| Crystal | Space group | Functional | Remark | Result | experimental value |
|---|---|---|---|---|---|
| monoclinic CrRbP2Se4S3 | No. 5 | r²SCAN+rVV10 | - | energy above hull 3 meV/atom; cohesive energy 3.49 eV/atom; density 3.59 g/cm³ | - |
| orthorhombic Cu3SrO4 | No. 65 | r²SCAN | - | energy above hull 27 meV/atom; cohesive energy 4.43 eV/atom; density 5.35 g/cm³ | - |
| monoclinic Be2FrF5 | No. 5 | r²SCAN | - | energy above hull 10 meV/atom; density 4.28 g/cm³; formation energy with spin-orbit coupling -3.417 eV/atom | - |
| triclinic C14H10BrMnN2O3S | No. 2 | r²SCAN+rVV10 | - | energy above hull 267 meV/atom; cohesive energy 5.15 eV/atom; density 1.91 g/cm³ | - |
| monoclinic BiAg2F6 | No. 12 | r²SCAN | - | energy above hull 70 meV/atom; cohesive energy 3.28 eV/atom; density 5.99 g/cm³; formation energy with spin-orbit coupling -1.733 eV/atom | - |
| orthorhombic MnYBa2S5 | No. 36 | r²SCAN+rVV10 | - | energy above hull 57 meV/atom; cohesive energy 5.09 eV/atom; density 4.13 g/cm³ | - |
| monoclinic Ta2Zn3O8 | No. 15 | r²SCAN | - | energy above hull 0.0 meV/atom; cohesive energy 5.75 eV/atom; density 7.16 g/cm³; formation energy with spin-orbit coupling -2.436 eV/atom | - |
| hexagonal CrMg6N5 | No. 193 | r²SCAN | - | energy above hull 127 meV/atom; cohesive energy 3.93 eV/atom; density 3.00 g/cm³ | - |
| triclinic bromophenylboronic acid | No. 2 | r²SCAN+rVV10 | - | energy above hull 187 meV/atom; cohesive energy 5.05 eV/atom; density 1.93 g/cm³ | - |
| NaCdPO4 | Pnma | r²SCAN | - | energy above hull 0.0 meV/atom; cohesive energy 4.63 eV/atom; density 4.29 g/cm³ | - |
| C14H8Cd3N10S6 | P-1 | r²SCAN+rVV10 | - | energy above hull 264 meV/atom; cohesive energy 4.77 eV/atom; density 2.32 g/cm³ | - |
| ilmenite zinc metastannate | - | r²SCAN | - | energy above hull 55 meV/atom; cohesive energy 4.37 eV/atom; density 6.76 g/cm³; formation energy with spin-orbit coupling -1.716 eV/atom | - |
| Y2As4O9 | P-1 | r²SCAN | - | energy above hull 8 meV/atom; cohesive energy 5.25 eV/atom; density 4.65 g/cm³ | - |
| Fr2NbF6 | C2/m | r²SCAN | - | energy above hull 0.0 meV/atom; density 5.91 g/cm³; formation energy with spin-orbit coupling -3.239 eV/atom | - |
| orthorhombic CH4O2N2 | No. 19 | r²SCAN+rVV10 | - | energy above hull 133 meV/atom; cohesive energy 4.23 eV/atom; density 1.77 g/cm³ | - |
| orthorhombic CuGdSrTe2Se | No. 63 | r²SCAN+rVV10 | - | energy above hull 6 meV/atom; cohesive energy 4.54 eV/atom; density 6.47 g/cm³; formation energy with spin-orbit coupling -1.523 eV/atom | - |
| CrSnSbO6 | P42nm | r²SCAN+U | - | energy above hull 0.0 meV/atom; density 6.38 g/cm³; formation energy with spin-orbit coupling -1.984 eV/atom | - |
| triclinic C14H12CuN2O8S2 | No. 2 | r²SCAN+rVV10 | - | energy above hull 260 meV/atom; cohesive energy 4.97 eV/atom; density 2.04 g/cm³ | - |
| trigonal NdTbO2CN2 | No. 156 | r²SCAN | 4f levels left out | energy above hull 11 meV/atom; density 5.96 g/cm³ | - |
| monoclinic Th2FeS5 | No. 15 | r²SCAN | - | energy above hull 20 meV/atom; cohesive energy 5.77 eV/atom; density 6.53 g/cm³; formation energy with spin-orbit coupling -1.851 eV/atom | - |
| orthorhombic gallium fluoride | No. 62 | r²SCAN | - | energy above hull 0.0 meV/atom; cohesive energy 4.27 eV/atom; density 4.45 g/cm³ | GaF3 (R-3c): cohesive energy 4.35 eV per atom (heats of formation), density 4.47 g/cm³ (298 K) |
| monoclinic MnNaCs2F6 | No. 12 | r²SCAN+U | - | energy above hull 0.0 meV/atom; density 4.42 g/cm³ | - |
| monoclinic IrPSeS3 | No. 12 | r²SCAN+rVV10 | - | energy above hull 97 meV/atom; cohesive energy 4.20 eV/atom; density 5.30 g/cm³; formation energy with spin-orbit coupling -0.352 eV/atom | - |
| orthorhombic Ce2OS2 | No. 62 | r²SCAN | - | energy above hull 0.0 meV/atom; cohesive energy 6.25 eV/atom; density 5.31 g/cm³ | - |